Calculated properties

interface between a-Si0.6In0.4O1.8 and 4H-SiC | DFT (r2SCAN) (remark: a learned potential made the glass) | dielectric film density: 3.767 g/cc | optical permittivity of the dielectric: 2.722